| Formula | Symmetry | System | Functional | Remark | Result | expt. |
|---|---|---|---|---|---|---|
| La2CuGa | Fm-3m | - | r²SCAN | - | ΔE_hull 75 meV per atom; E_coh per atom 4.01 eV atom⁻¹; D(E_F) 0.93 per eV per atom; bare Sommerfeld coefficient 8.72 mJ/(mol K²); crystal density 6.60 g/cm³ | - |
| FeMn3Sc2 | #166 | - | PBEsol+DMFT | - | electronic heat capacity coefficient 36.822 mJ/(mol K²) | - |
| Ni4Zr3Si2 | #189 | - | r²SCAN | - | ΔE_hull 72 meV per atom; E_coh per atom 5.70 eV atom⁻¹; D(E_F) 0.89 per eV per atom; bare Sommerfeld coefficient 18.90 mJ/(mol K²); crystal density 7.07 g/cm³ | - |
| Sn3Ag5Ba2 | #72 | - | r²SCAN | - | ΔE_hull 47 meV per atom; E_coh per atom 3.17 eV atom⁻¹; D(E_F) 0.43 per eV per atom; bare Sommerfeld coefficient 10.1 mJ/(mol K²); crystal density 7.38 g/cm³; formation energy per atom including spin-orbit coupling -0.351 eV atom⁻¹ | - |
| BaFe2IrO8 | #12 | - | r²SCAN+U | - | ΔE_hull 153 meV per atom; D(E_F) 0.07 per eV per atom; bare Sommerfeld coefficient 2.0 mJ/(mol K²); crystal density 6.06 g/cm³; formation energy per atom including spin-orbit coupling -1.435 eV atom⁻¹ | - |
| T′-lanthanum cuprate (La2CuO4) | - | (001) biaxial strain, ε = +1% | PBEsol+DMFT | doubtful: the run may have ended in a false, metastable or unconverged electronic or spin state | electronic heat capacity coefficient 2.485 mJ/(mol K²) | - |
| V4HgO10 | #12 | - | r²SCAN+U | - | ΔE_hull 3 meV per atom; D(E_F) 0.08 per eV per atom; bare Sommerfeld coefficient 2.7 mJ/(mol K²); crystal density 4.79 g/cm³; formation energy per atom including spin-orbit coupling -2.150 eV atom⁻¹ | - |
| CuPt2 | - | (0001) slab, roughly 13 Å in thickness, outermost Pt sites occupied by Ni | PBEsol+DMFT | - | electronic heat capacity coefficient 58.59 mJ/(mol K²) | - |
| Au8Ag2Ge | #123 | - | r²SCAN | - | ΔE_hull 47 meV per atom; E_coh per atom 3.36 eV atom⁻¹; D(E_F) 0.29 per eV per atom; bare Sommerfeld coefficient 7.6 mJ/(mol K²); crystal density 15.65 g/cm³; formation energy per atom including spin-orbit coupling 0.005 eV atom⁻¹ | - |
| Sn2Sc2BaO | #123 | - | r²SCAN | - | ΔE_hull 91 meV per atom; E_coh per atom 4.79 eV atom⁻¹; D(E_F) 0.31 per eV per atom; bare Sommerfeld coefficient 4.38 mJ/(mol K²); crystal density 5.63 g/cm³; formation energy per atom including spin-orbit coupling -1.552 eV atom⁻¹ | - |
| Li2SeO4·H2O | #4 | - | r²SCAN | - | C_V at 50 K 30 J/(mol K); C_V at 100 K 65 J/(mol K); C_V at 200 K 122 J/(mol K); C_V at 298 K 158 J/(mol K); C_V at 600 K 205 J/(mol K); C_V at 1000 K 223 J/(mol K) | - |
| TaWTi2C4 | C2/m | - | PBEsol+DMFT | - | electronic heat capacity coefficient 6.752 mJ/(mol K²) | - |
| C54 TiGe2 | Fddd | - | PBEsol+DMFT | - | electronic heat capacity coefficient 2.868 mJ/(mol K²) | - |
| Ni5Mn | #65 | - | r²SCAN | - | ΔE_hull 7 meV per atom; E_coh per atom 4.54 eV atom⁻¹; D(E_F) 0.63 per eV per atom; bare Sommerfeld coefficient 8.94 mJ/(mol K²); crystal density 8.80 g/cm³ | - |
| PtGa with antimony occupying 1 out of 12 gallium sites | - | - | r²SCAN | - | volume change vs. the unreacted elements -14.1 %; formation energy (E_form) -0.608 eV/atom; signed distance to the convex hull of competing phases (negative if stable) 0.052 eV/atom | - |
| MnFeZn4 | P4/mmm | - | r²SCAN | - | ΔE_hull 43 meV per atom; E_coh per atom 2.33 eV atom⁻¹; D(E_F) 0.52 per eV per atom; bare Sommerfeld coefficient 7.32 mJ/(mol K²); crystal density 7.60 g/cm³ | - |
| PtCo2Ir | #129 | - | PBEsol+DMFT | - | electronic heat capacity coefficient 28.252 mJ/(mol K²) | - |
| Ba2Cu3CmO6 | #123 | - | r²SCAN | - | ΔE_hull 0.0 meV per atom; E_coh per atom 5.11 eV atom⁻¹; D(E_F) 0.14 per eV per atom; bare Sommerfeld coefficient 0.41 ×10⁻⁴ k_B/K per atom; crystal density 7.46 g/cm³; net magnetisation 0.00 μB per formula unit | - |
| Cu3LaS3 | #162 | - | r²SCAN | - | entropy of lattice vibrations at 50 K 30.1 J/(mol K); entropy of lattice vibrations at 100 K 88.9 J/(mol K); entropy of lattice vibrations at 200 K 181.3 J/(mol K); entropy of lattice vibrations at 298 K 244.3 J/(mol K); entropy of lattice vibrations at 600 K 362.6 J/(mol K); entropy of lattice vibrations at 1000 K 450.8 J/(mol K) | - |
| ZnCuRh6 | #12 | - | r²SCAN | - | ΔE_hull 21 meV per atom; E_coh per atom 4.84 eV atom⁻¹; D(E_F) 0.79 per eV per atom; bare Sommerfeld coefficient 14.88 mJ/(mol K²); crystal density 11.55 g/cm³ | - |
| Y4AsTe2S | P2/m | - | r²SCAN+rVV10 | - | ΔE_hull 29 meV per atom; E_coh per atom 5.42 eV atom⁻¹; D(E_F) 0.36 per eV per atom; bare Sommerfeld coefficient 6.88 mJ/(mol K²); crystal density 5.79 g/cm³; formation energy per atom including spin-orbit coupling -1.851 eV atom⁻¹ | - |
| Mn | Im-3m | - | r²SCAN | - | ΔE_hull 0.0 meV per atom; E_coh per atom 3.23 eV atom⁻¹; D(E_F) 0.71 per eV per atom; bare Sommerfeld coefficient 1.67 mJ/(mol K²); crystal density 6.11 g/cm³ | density = 6.28 g/cm³ (δ); Mn (I-43m): cohesive energy = 283.3 kJ/mol (enthalpy of atomisation); Mn (α, I-43m): Sommerfeld coefficient = 13.8 mJ/(mol K²) |
| CuFe2Zr3 | #123 | - | r²SCAN | - | ΔE_hull 92 meV per atom; E_coh per atom 5.12 eV atom⁻¹; D(E_F) 0.81 per eV per atom; bare Sommerfeld coefficient 11.46 mJ/(mol K²); crystal density 7.38 g/cm³ | - |
| gallium antimonate (GaSbO4) | #65 | - | harmonic phonons in HSE06 (as a correction to r²SCAN's) | - | HSE06 vibrational entropy S_vib at 298 K 96.0 J/(mol K); isochoric phonon heat capacity at 298 K (harmonic, HSE06 hybrid functional) 106.8 J/(mol K); high-to-low edge ratio of the lowest-lying vibrational band gap with the HSE06 hybrid functional (1 for a gapless spectrum) 1; ω_max(Γ) (HSE06, no LO-TO splitting) 808 cm⁻¹; HSE06 most negative phonon frequency (0 if no imaginary modes) 0 cm⁻¹; HSE06 frequency of the softest zone-centre optic mode (negative when imaginary) 147 cm⁻¹ | - |
| ZrY7 | #225 | - | r²SCAN | - | ΔE_hull 121 meV per atom; E_coh per atom 4.20 eV atom⁻¹; D(E_F) 1.23 per eV per atom; bare Sommerfeld coefficient 23.20 mJ/(mol K²); crystal density 4.60 g/cm³ | - |
| SnNb3O6 | P63/mcm | - | r²SCAN | - | ΔE_hull 202 meV per atom; E_coh per atom 6.27 eV atom⁻¹; D(E_F) 0.24 per eV per atom; bare Sommerfeld coefficient 5.8 mJ/(mol K²); crystal density 5.79 g/cm³; formation energy per atom including spin-orbit coupling -2.307 eV atom⁻¹ | - |
| TiHfN2O | #107 | - | PET-OMAD-S (machine-learned potential) | - | softest optical mode frequency at q = 0 (negative if unstable) 172.0 cm⁻¹; isotropically averaged linear thermal expansion coefficient (TEC) at 300 K 1.059 10⁻⁶/K; heat-capacity-weighted average of the mode Grüneisen parameters at 300 K 0.261; heat capacity at constant pressure (300 K) 92.45 J/(mol K); absolute entropy at 298.15 K 96.35 J/(mol K) | - |
| potassium metavanadate (KVO3) | #57 | - | r²SCAN+U, harmonic, at constant volume | - | C_V at 298 K (harmonic, r²SCAN+U) 95.5 J/(mol K) | - |
| Al3CoTi4 | #8 | - | PBEsol+DMFT | - | electronic heat capacity coefficient 22.112 mJ/(mol K²) | - |
| ZnHgTe2 | #31 | - | r²SCAN+rVV10 | - | C_V at 50 K 51.6 J/(mol K); C_V at 100 K 80.4 J/(mol K); C_V at 200 K 94.0 J/(mol K); C_V at 298 K 97.2 J/(mol K); C_V at 600 K 99.2 J/(mol K); C_V at 1000 K 99.6 J/(mol K) | - |
| Ga3Ni4Mn | #166 | - | r²SCAN, harmonic, at constant volume | - | constant-volume heat capacity at 298 K (r2SCAN, harmonic approximation) 188.0 J/(mol K) | - |
| Ti3Sb | Pm-3n | - | r²SCAN | - | ΔE_hull 0.0 meV per atom; E_coh per atom 4.59 eV atom⁻¹; D(E_F) 0.64 per eV per atom; bare Sommerfeld coefficient 6.00 mJ/(mol K²); crystal density 6.17 g/cm³; formation energy per atom including spin-orbit coupling -0.442 eV atom⁻¹ | - |